Simulation summary

r2SCAN+rVV10 predicts that antiperovskite Sr3SbN has a CV,m at 50 K of 52.5 J/(mol K), a CV,m at 100 K of 87.0 J/(mol K), a CV,m at 200 K of 110.0 J/(mol K), a CV,m at 298 K of 117.5 J/(mol K), a CV,m at 600 K of 122.5 J/(mol K) and a CV,m at 1000 K of 124.0 J/(mol K). r2SCAN gives orthorhombic GaLa6Si2 (space group Immm) a formation energy relative to the convex hull of 22 meV per atom, an atomization energy per atom of 4.52 eV per atom, an electronic density of states at the Fermi level N(EF) of 0.80 per eV per atom, a bare Sommerfeld coefficient of 16.83 mJ/(mol K²) and a density of 5.84 g/cm^3. r2SCAN predicts that orthorhombic Co2Hf3Si3 (space group Cmcm) has a formation energy relative to the convex hull of 11 meV per atom, an atomization energy per atom of 6.13 eV per atom, an electronic density of states at the Fermi level N(EF) of 0.50 per eV per atom, a bare Sommerfeld coefficient of 9.52 mJ/(mol K²), a density of 10.2 g/cm^3 and a formation energy per atom including spin-orbit coupling of -0.818 eV per atom. r2SCAN+rVV10 gives hexagonal MnNa6Te4 (space group P63mc) a CV,m at 50 K of 128 J/(mol K), a CV,m at 100 K of 213 J/(mol K), a CV,m at 200 K of 256 J/(mol K), a CV,m at 298 K of 266 J/(mol K), a CV,m at 600 K of 272 J/(mol K) and a CV,m at 1000 K of 274 J/(mol K). r2SCAN predicts that In7GeIrO8 (space group F-43m) has a CV,m at 50 K of 85 J/(mol K), a CV,m at 100 K of 184 J/(mol K), a CV,m at 200 K of 303 J/(mol K), a CV,m at 298 K of 355 J/(mol K), a CV,m at 600 K of 403 J/(mol K) and a CV,m at 1000 K of 416 J/(mol K). r2SCAN gives hexagonal Ta4CuSe8 (space group P63/mmc) a formation energy relative to the convex hull of 10 meV per atom, an atomization energy per atom of 5.16 eV per atom, an electronic density of states at the Fermi level N(EF) of 0.37 per eV per atom, a bare Sommerfeld coefficient of 11.3 mJ/(mol K²), a density of 8.71 g/cm^3 and a formation energy per atom including spin-orbit coupling of -0.855 eV per atom. r2SCAN predicts that ScMnFeGe2 (space group I-4m2) has a formation energy relative to the convex hull of 30 meV per atom, an atomization energy per atom of 4.36 eV per atom, an electronic density of states at the Fermi level N(EF) of 0.50 per eV per atom, a bare Sommerfeld coefficient of 5.90 mJ/(mol K²) and a density of 6.36 g/cm^3. r2SCAN predicts that orthorhombic AuPd5Ti6 (space group Cmmm) has a formation energy relative to the convex hull of 22 meV per atom, an atomization energy per atom of 4.86 eV per atom, an electronic density of states at the Fermi level N(EF) of 0.79 per eV per atom, a bare Sommerfeld coefficient of 22.4 mJ/(mol K²), a density of 8.99 g/cm^3 and a formation energy per atom including spin-orbit coupling of -0.535 eV per atom.